First-principles data

At the MACE-MPA-0 (machine-learned potential) level, neodymium aluminum oxide (R$\bar{3}$c) shows a unit cell volume (hexagonal axes, 30 atoms) of 326.0 Å³.

According to r²SCAN+rVV10, ZnSnSiO$_{5}$ (Pnna) has a unit cell volume of 862.1 Å³, a number of atoms in the cell of 64 and a volume per atom of 13.47 Å³.

According to r²SCAN, Fe$_{2}$MnAl (P4/mmm) has a conventional cell volume (4 atoms) of 50.44 Å³.

At the SevenNet-l3i5 (machine-learned potential) level, BaPdMnGa (Cm) shows a volume of the unit cell of 200.2 Å³ and a number of formula units Z of 2.

At the GGA-PBEsol level, Sn2Si2Ge (R3m) shows a conventional cell volume (hexagonal axes, 30 atoms) of 782.2 Å³.

At the r²SCAN+rVV10 level, Hg$_{2}$Zn$_{2}$(SO$_{4}$)$_{3}$ (R$\bar{3}$c) shows a volume of the conventional unit cell (hexagonal axes) of 1552 Å³, a number of formula units Z of 6 and a volume per atom of 13.61 Å³.

At the r²SCAN level, Cu2MnFeS4 (I-42m) shows a unit cell volume (32 atoms) of 594.2 Å³.

According to LDA, Y$_{2}$MnCo$_{3}$ (R$\bar{3}$m) has a cell volume V (hexagonal axes, 18 atoms) of 255.2 Å³.

According to SevenNet-0 (machine-learned potential), BaSrZrTiO$_{6}$ (Pmmm) has a cell volume of 138.9 Å³ and a number of formula units Z of 1.

At the r²SCAN level, Ti$_{5}$Si (R32) shows a unit-cell volume (hexagonal axes) of 291.4 Å³ and a number of formula units Z of 3.

According to r²SCAN, Hg2CuTi-type Ti$_{2}$MnGa has a volume of the conventional unit cell (16 atoms) of 246.1 Å³ and a volume per atom of 15.38 Å³.

According to PET-MAD-S 1.6 (machine-learned potential), In$_{4}$NP$_{2}$As (Cm) has a volume of the conventional unit cell of 374.3 Å³ and a number of formula units Z of 2.

According to PBE+U, SrMn$_{2}$Sn$_{2}$O$_{7}$ (Cmcm) has a conventional cell volume (48 atoms) of 851.0 Å³.

At the r²SCAN level, hafnium dodecaboride (Fm$\bar{3}$m) shows a volume of the conventional unit cell of 400.9 Å³ and a number of formula units Z of 4.

According to MACE-MPA-0 (machine-learned potential), TaMoO4 (Cmmm) has a unit cell volume of 149.5 Å³ and a number of atoms in the cell of 12.

According to r²SCAN, Nb$_{4}$Mo$_{3}$Rh (Pmmm) has a unit cell volume of 132.0 Å³, a number of formula units Z of 1 and a volume per atom of 16.50 Å³.

According to r²SCAN, Y$_{2}$FeCo$_{3}$Si$_{4}$ (P$\bar{4}$m2) has a volume of the unit cell (10 atoms) of 145.1 Å³.

At the PET-MAD-S 1.6 (machine-learned potential) level, Cu3Au-type HfRh$_{3}$ shows a unit cell volume (4 atoms) of 60.02 Å³.

At the r²SCAN+rVV10 level, Li$_{2}$TiGeO$_{5}$ (P4/nmm) shows a cell volume (18 atoms) of 191.0 Å³.

At the PET-MAD-S 1.6 (machine-learned potential) level, chalcopyrite zinc tin nitride (I$\bar{4}$2d) shows a unit-cell volume (16 atoms) of 215.5 Å³.

At the r²SCAN level, LiBH$_{3}$ (C2/m) shows a conventional cell volume of 145.0 Å³ and a number of atoms in the cell of 20.

At the PET-OMat-S (machine-learned potential) level, Y$_{2}$CoNi$_{3}$Si$_{4}$ (P$\bar{4}$m2) shows a volume of the conventional unit cell (Z = 1) of 147.6 Å³.

According to r²SCAN, Li2PrMg3Bi4 (P-3m1) has a cell volume of 282.1 Å³, a number of atoms in the cell of 10 and a volume per atom of 28.21 Å³.

According to GGA-PBEsol, γ''-NbNi$_{3}$ (I4/mmm) has a unit cell volume of 95.21 Å³ and a number of atoms in the cell of 8.

At the r²SCAN level, CoAl$_{3}$Si$_{2}$O$_{10}$ (Pca2$_{1}$) shows a conventional cell volume (64 atoms) of 659.2 Å³.

According to r²SCAN, Ca2Cu2SiGe (P-6m2) has a unit cell volume (6 atoms) of 122.9 Å³.

At the r²SCAN level, beta-LiAl (Fd-3m) shows a unit cell volume of 256.8 Å³ and a number of formula units Z of 8.

According to MACE-MPA-0 (machine-learned potential), scheelite-type CsTcO4 (I41/a) has a unit cell volume (24 atoms) of 554.3 Å³.

At the vdW-DF3-opt2 level, TlAgTe$_{2}$ (I$\bar{4}$m2) shows a volume of the conventional unit cell (8 atoms) of 232.5 Å³ and a volume per atom of 29.06 Å³.

According to GGA-PBEsol, zinc(II) fluoride (Fm$\bar{3}$m) has a conventional cell volume (Z = 4) of 125.4 Å³.

At the mBEEF level, UPdCu$_{4}$ (F$\bar{4}$3m) shows a unit cell volume of 332.5 Å³, a number of atoms in the cell of 24 and a volume per atom of 13.86 Å³.

According to GGA-PBEsol, MgCdZn2Se2S2 (Cm) has a volume of the conventional unit cell of 367.3 Å³ and a number of formula units Z of 2.